| crystal | space group | functional | remark | net magnetic moment [μB/formula unit] |
|---|---|---|---|---|
| LiMn<sub>2</sub>Ti<sub>3</sub>O<sub>8</sub> | R3m | r2SCAN meta-GGA | - | 0.00 |
| NaHgTlBi | Pmmm | r2SCAN meta-GGA | - | 0.00 |
| NO3Br | P21/m | rev-vdW-DF2 | - | 0.00 |
| BiThOF5 | P21/m | r2SCAN meta-GGA | - | 0.00 |
| Fe7InCN | P4/nmm | GGA-PBEsol | another spin order may be lower | 10.41 |
| NaLiS | P4/nmm | r2SCAN+rVV10 | - | 0.00 |
| RbPt<sub>2</sub>B<sub>2</sub> | I4/mmm | r2SCAN meta-GGA | - | 0.00 |
| Co<sub>4</sub>Ti<sub>4</sub>Si<sub>7</sub> | I4/mmm | GGA-PBE | - | 0.00 |
| Li4MgGa | P6/mmm | r2SCAN meta-GGA | - | 0.00 |
| MnFeRhGe | F-43m | mBEEF | another spin order may be lower | 4.11 |
| Ca2SnO4 | P-62m | r2SCAN meta-GGA | - | 0.00 |
| CuAu-type NiPt | - | r2SCAN+rVV10 | - | 1.27 |
| Fe<sub>3</sub>(HPO<sub>4</sub>)<sub>2</sub>(OH)<sub>5</sub>·2H<sub>2</sub>O | P1 | r2SCAN+U+rVV10 | - | 0.00 |
| Gd<sub>5</sub>Si<sub>3</sub> | P6<sub>3</sub>/mcm | r2SCAN meta-GGA | - | 38.01 |
| V<sub>2</sub>OH<sub>2</sub>F<sub>2</sub> | C2/c | r2SCAN meta-GGA | another spin order may be lower | 4.00 |
| NbCu<sub>2</sub>Si<sub>2</sub> | I4/mmm | r2SCAN meta-GGA | - | 0.00 |
| Na<sub>2</sub>SnS<sub>3</sub> | Cmc2<sub>1</sub> | r2SCAN meta-GGA | - | 0.00 |
| SrVSb<sub>2</sub> | R-3m | revTPSS | another spin order may be lower | 1.57 |
| Mn<sub>2</sub>TeCl<sub>2</sub> | P6<sub>3</sub>/mmc | r2SCAN+rVV10 | - | 0.00 |
| ScCoNi<sub>3</sub>As<sub>4</sub> | P2<sub>1</sub>/c | r2SCAN+rVV10 | - | 0.00 |
| Sc2Ir2In | P4/mbm | r2SCAN meta-GGA | - | 0.00 |
| CoPtAg₂Al₄ | P4mm, No. 99 | GGA-PBEsol | another spin order may be lower | 0.60 |
| WRe<sub>4</sub>Al<sub>4</sub> | I4/mmm | r2SCAN meta-GGA | - | 0.00 |
| LiB2H6 | P2 | GGA-PBE | - | 0.00 |